DFT results

compound  symmetry  theory  result
ordered Mg0.5Zn0.5S  I-42d  HSE06 hybrid DFT  volume of the conventional unit cell (16 atoms) 341.8 Å³
PbMg7Zn4O12  P3m1  r²SCANh  volume of the conventional unit cell 243.8 Å³; number of atoms in the cell 24; volume per atom 10.16 Å³
Ti4InSnC2  P-6m2  GAM  volume of the conventional unit cell (Z = 1) 119.4 Å³
Ta3Nb2VN6  P3  DFT-LDA  volume of the conventional unit cell (Z = 1) 129.2 Å³; volume per atom 10.77 Å³